Computed values

FrAgF5 (C2/m, no. 12); PBEsol; unit cell volume: 260.3 Å³; number of atoms in the cell: 14; volume per atom: 18.59 Å³
YSc2InN4 (R3m); PET-OMAD-S+D3(BJ) (machine-learned potential); conventional cell volume (hexagonal axes): 287.2 Å³; number of atoms in the cell: 24